DFT results

r²SCAN run on Fe2CoNi5Al4 (P-3m1, trigonal) finished: cell volume = 139.8 Å³, number of formula units Z = 1
PBEsol run on PdNi2AuIn2 (Cmmm) finished: volume of the unit cell = 208.6 Å³, number of formula units Z = 2